First-principles data

Crystal  Symmetry  Method  Product of resistivity and electron mean free path along the least favourable axis [×10⁻¹⁶ Ω m²]
Sc2 Se1 Si1  P4/mmm, #123  DFT (r2SCAN)  35.6
As1 Co2 N1 Sr1  Cmcm, #63  DFT (r2SCAN)  37.0
Sc6HfZr5  C2/m  DFT (r2SCAN)  16.2
Al1 Au1 Sn1  P4/nmm, #129  DFT (r2SCAN)  14.5